Calculated properties

Formula & Space group & Method & Result \\
\hline
Y$_2$PtNi & P4/mmm & MACE-MPA-0 (machine-learned potential) & unit cell volume 82.42 Å³; number of atoms in the cell 4 \\
PbTe & I4/mmm & SCAN+rVV10 & volume of the conventional unit cell (8 atoms) 285.5 Å³; volume per atom 35.69 Å³ \\
Zr$_2$Ru$_6$C & Fm-3m & LDA & unit cell volume 491.1 Å³; number of formula units Z 4 \\
SiSn & P63/mmc & optB86b-vdW & unit cell volume 90.48 Å³; number of formula units Z 2; volume per atom 22.62 Å³ \\
ZrOTe & P4/nmm & HSE06 & conventional cell volume 126.0 Å³; number of formula units Z 2; volume per atom 21.00 Å³ \\
Cs$_2$SrV$_2$O$_7$ & R-3m & r2SCAN & conventional cell volume (hexagonal axes) 782.6 Å³; number of atoms in the cell 36 \\
Ti5Cu2Ni & I4/mmm & r2SCAN & cell volume V 232.4 Å³; number of atoms in the cell 16 \\
CdZnSi2Se6 & R3 & PBEsol & unit-cell volume (hexagonal axes) 647.1 Å³; number of formula units Z 3 \\